Simulation summary

* CsFeTiSe3 in P21/m: r²SCAN+rVV10 states at the Fermi level per eV per atom of its element (Fe 3d) 0.53, states at the Fermi level per eV per atom of its element (Ti 3d) 0.79, states at the Fermi level per eV per atom of its element (Se 4p) 0.058
* BaRhZn2Ga in P4/mmm: r2SCAN states at the Fermi level per eV per atom of its element (Ba 5d) 1.23, states at the Fermi level per eV per atom of its element (Rh 4d) 0.42, states at the Fermi level per eV per atom of its element (Zn 3d) 0.008, states at the Fermi level per eV per atom of its element (Ga 4s) 0.013, states at the Fermi level per eV per atom of its element (Ga 4p) 0.38
* Ta2Pt9Zn in P4/mmm: r2SCAN states at the Fermi level per eV per atom of its element (Ta 5d) 0.14, states at the Fermi level per eV per atom of its element (Pt 5d) 0.057, states at the Fermi level per eV per atom of its element (Zn 3d) 0.00
* RhCu3Al4 in P4/mmm: r2SCAN states at the Fermi level per eV per atom of its element (Rh 4d) 0.82, states at the Fermi level per eV per atom of its element (Cu 3d) 0.067, states at the Fermi level per eV per atom of its element (Al 3p) 0.21
* hexagonal TmNiAl in P-62m: r2SCAN states at the Fermi level per eV per atom of its element (Tm 5d) 0.77, states at the Fermi level per eV per atom of its element (Ni 3d) 0.47, states at the Fermi level per eV per atom of its element (Al 3p) 0.61
* Zr2NiGe2 in C2/m: r2SCAN states at the Fermi level per eV per atom of its element (Zr 4d) 0.96, states at the Fermi level per eV per atom of its element (Ni 3d) 0.55, states at the Fermi level per eV per atom of its element (Ge 4s) 0.008, states at the Fermi level per eV per atom of its element (Ge 4p) 0.13
* La2Au4Ge3Sb in P-4m2: r2SCAN states at the Fermi level per eV per atom of its element (Sb 5p) 0.33
* monoclinic Ag2Au2Ga3 in C2/m: r2SCAN states at the Fermi level per eV per atom of its element (Ag 4d) 0.037, states at the Fermi level per eV per atom of its element (Au 5d) 0.062, states at the Fermi level per eV per atom of its element (Ga 4s) 0.062, states at the Fermi level per eV per atom of its element (Ga 4p) 0.30
* hexagonal Sc2Au in P-62m: r2SCAN states at the Fermi level per eV per atom of its element (Sc 3d) 0.67, states at the Fermi level per eV per atom of its element (Au 5d) 0.048
* cubic Ba4CaNb3O12 in Im-3m: r2SCAN states at the Fermi level per eV per atom of its element (Ba 5d) 0.052, states at the Fermi level per eV per atom of its element (Ca 3d) 0.12, states at the Fermi level per eV per atom of its element (Nb 4d) 1.21, states at the Fermi level per eV per atom of its element (O 2p) 0.071
* cubic LiCr5Te8 in F-43m: r²SCAN+rVV10 states at the Fermi level per eV per atom of its element (Cr 3d) 0.20, states at the Fermi level per eV per atom of its element (Te 5s) 0.006, states at the Fermi level per eV per atom of its element (Te 5p) 0.18
* Rb2Mo9S11 in R-3c: r2SCAN states at the Fermi level per eV per atom of its element (Mo 4d) 0.75, states at the Fermi level per eV per atom of its element (S 3p) 0.27
* tetragonal La2Zn3Ga4Al in P-4m2: r2SCAN states at the Fermi level per eV per atom of its element (La 5d) 0.40, states at the Fermi level per eV per atom of its element (La 4f) 0.097, states at the Fermi level per eV per atom of its element (Zn 3d) 0.012, states at the Fermi level per eV per atom of its element (Ga 4s) 0.048, states at the Fermi level per eV per atom of its element (Ga 4p) 0.26, states at the Fermi level per eV per atom of its element (Al 3p) 0.12
* tetragonal ScMn2B2 in I4/mmm: r2SCAN states at the Fermi level per eV per atom of its element (Sc 3d) 0.28, states at the Fermi level per eV per atom of its element (Mn 3d) 0.59, states at the Fermi level per eV per atom of its element (B 2p) 0.17
* orthorhombic CrAu14In in Amm2: r2SCAN states at the Fermi level per eV per atom of its element (Cr 3d) 0.38, states at the Fermi level per eV per atom of its element (Au 5d) 0.085, states at the Fermi level per eV per atom of its element (In 5s) 0.089, states at the Fermi level per eV per atom of its element (In 5p) 0.46
* VNi4Pt in P21/m: r2SCAN states at the Fermi level per eV per atom of its element (V 3d) 0.96, states at the Fermi level per eV per atom of its element (Ni 3d) 0.88, states at the Fermi level per eV per atom of its element (Pt 5d) 0.50